Compound  Space group  Method  Remark  Calculated lowest direct bandgap [eV]
CsTmS2  P63/mmc, no. 194  hybrid DFT (HSE06)  4f levels left out  3.85